[MS-B86bl] γ′-Ni4N, +2.4% biaxial strain in the (001) plane, other dimensions held (remark: doubtful: the cells may be in different spin or electronic states, so their differences needn't come from the stated change): N(E) within ~0.2 eV of EF = 1.366 states/eV per atom, spin polarisation in the vicinity of the Fermi level = -54.01 %, maximum site-projected spin moment = 0.828 μB
[HSE06] TiVMoCo (No. 99): N(E) within ~0.2 eV of EF = 0.418 states/eV per atom, ⟨vF⟩ = 2.621 10⁵ m/s